Calculated properties

We ran PBEsol+DMFT at 300 K with a fixed double counting, paramagnetic on Ru2VSi (Fm-3m) (double counting: fixed, bands: pbesol, kelvin: 300) and found that its gap in the paramagnetic DMFT spectral function is 0.0 eV, its mass renormalisation factor within DMFT is 1.92, its DMFT-calculated electronic heat capacity coefficient per f.u. is 16.8 mJ/(mol K²), its largest persistent on-site moment along one axis in the paramagnetic DMFT solution is 0.56 μB and its largest DMFT instantaneous on-site magnetic moment (z component) is 1.92 μB.
When triclinic NaAl11N12 (No. 1) (close pair) is calculated with r²SCAN+rVV10, the M_tot per cell is 4 μB and the maximum local spin moment is 0.672 μB.
We ran r²SCAN on HfNiCuAl (P-3m1) and found that its ρλ product along the least favorable axis is 28.7 ×10⁻¹⁶ Ω m².
When orthorhombic InBPSb (No. 47) is calculated with RPA@r²SCAN (remark: doubtful: it includes the strain energy of another functional's geometry), the heat of formation is 0.9 eV per atom.
We ran r²SCAN on the rhombohedral YCo3(0001) surface (No. 166) (top layer half a layer of Co, then Y) and found that its surface energy σ is 1.6 J m-2.
We ran r²SCAN on tetragonal beryllium phosphide (No. 137) (remark: without LO-TO splitting) and found that its highest optical phonon frequency at Γ is 655 cm-1.
We ran r²SCAN+rVV10 on Ba3Zn2As4 (C2/m) and found that its 44 component of the elastic stiffness tensor in Voigt notation is 36.3 GPa, its 55 component of the elastic stiffness tensor in Voigt notation is 30.9 GPa, its 66 component of the elastic stiffness tensor in Voigt notation is 26.0 GPa, its 15 component of the elastic stiffness tensor in Voigt notation is 5.4 GPa, its 25 component of the elastic stiffness tensor in Voigt notation is 2.0 GPa and its 35 component of the elastic stiffness tensor in Voigt notation is 4.3 GPa.
When monoclinic Mn2Pd3O8 (No. 12) (at 300 K) is calculated with r²SCAN+U, the median speed of heat-carrying phonons along the lowest-κ direction is 2.8 km/s and the median τ of heat-carrying phonons along the direction of lowest κ is 32 ps.
We ran r²SCAN on orthorhombic Sc3IrGa2AlGe2 (No. 38) and found that its principal EFG component Vzz at the Ga site is -8.59 ×10²¹ V/m², its quadrupole asymmetry parameter for gallium is 0.52, its magnitude of the Ga quadrupole coupling constant is 35.5 MHz, its highest pure quadrupole resonance frequency of gallium is 18.5 MHz, its principal EFG component Vzz at the Al site is -3.33 ×10²¹ V/m² and its quadrupole asymmetry parameter for aluminum is 0.44.
When monoclinic Rb2K(CO3)2 (No. 12) is calculated with r²SCAN, the magnetization M is 0.1 μ_B/atom.
We ran PBEsol+DMFT at 600 K with a fixed double counting on tetragonal V4Pd (No. 87) (double counting: fixed, bands: pbesol, kelvin: 600) and found that its percentage of magnetic-ion-derived states at the poorer edge of the DMFT gap Eg, reported as 0 if Eg is zero or set by a wide band is 0.00 %.
When Pm-3n Nb3Ge(110) on Fd-3m Ca2Nb2O7(110) is calculated with r²SCAN+rVV10, the shortest film–substrate distance is 2.04 angstrom and the potential step due to the interface dipole is -0.36 eV.
When monoclinic CuPdS2 (No. 12) is calculated with r²SCAN, the heat of formation is -0.2 eV per atom.
When 4H-elemental silver (-3% uniaxial strain along [0001]) is calculated with r²SCAN (remark: doubtful: the k-mesh, or the interpolation on it, may be too coarse), the E_strained − E_unstrained is 5.874 meV/atom and the longitudinal stress in uniaxial tension (+) or compression (−) is -3.056 GPa.
When trigonal zinc sulphide (No. 156) is calculated with r²SCAN, the 11 component of the elastic stiffness tensor in Voigt notation is 130 GPa, the 12 component of the elastic stiffness tensor in Voigt notation is 60.2 GPa, the 13 component of the elastic stiffness tensor in Voigt notation is 45.4 GPa, the 33 component of the elastic stiffness tensor in Voigt notation is 147 GPa, the 44 component of the elastic stiffness tensor in Voigt notation is 30.6 GPa and the 14 component of the elastic stiffness tensor in Voigt notation is 0.0 GPa.
When orthorhombic Mg2AlTaN4 (No. 31) (at 600 K) is calculated with r²SCAN, the phononic part of the thermal conductivity is 20 W/m·K, the lattice thermal conductivity κl in the absence of isotopic disorder is 21 W/m·K, the κL at 100 nm grain size is 9.5 W/m·K, the lattice thermal diffusivity (D_lat) is 6.8 mm²/s, the volumetric heat capacity at constant volume is 3.01 MJ/(m³ K) and the heat-capacity-weighted mean anharmonic linewidth relative to frequency (%) is 1.1.